Computed values

[rVV10] ZnIn2SiO6 (R3) (remark: doubtful: it includes the strain energy of another functional's geometry): energy of formation = -1.9 eV per atom